- Dy4NiRh3 [#47]: DFT-r2SCAN volume of the unit cell 155.4 Å³, number of atoms in the cell 8
- NbRuMo4 [#65]: HISS volume of the unit cell 184.1 Å³, number of atoms in the cell 12
- Cu2CdSiSTeSe2 [Cm]: DFT-HSE06 volume of the unit cell 370.0 Å³, number of atoms in the cell 16, volume per atom 23.13 Å³
- beta1-PdZn: r²SCAN+rVV10 volume of the unit cell 27.56 Å³, number of formula units Z 1
- hexagonal InGaO3 [#194]: DFT-r2SCAN volume of the unit cell 115.8 Å³, number of atoms in the cell 10
- Pd3InGa2 [#191]: DFT-r2SCAN volume of the unit cell (6 atoms) 108.4 Å³
- PbSiGe6 [#38]: DFT-PBE volume of the unit cell 409.7 Å³, number of formula units Z 2, volume per atom 25.61 Å³
- WMoSe2Te2 [#44]: PBE+D3(BJ) volume of the unit cell 529.7 Å³, number of formula units Z 4, volume per atom 22.07 Å³
- CaZnOS [Cmc21]: DFT-PBEsol volume of the unit cell 271.8 Å³, number of atoms in the cell 16
- Cd5ZnSe6 [#157]: PET-MAD-S 1.6 (machine-learned potential) volume of the unit cell (Z = 1) 332.5 Å³
- niobyl arsenate (NbAsO5) [#85]: DFT-PBEsol volume of the unit cell 176.2 Å³, number of formula units Z 2
- HMnOF [Cmc21]: SevenNet-l3i5 (machine-learned potential) volume of the unit cell (16 atoms) 190.5 Å³, volume per atom 11.91 Å³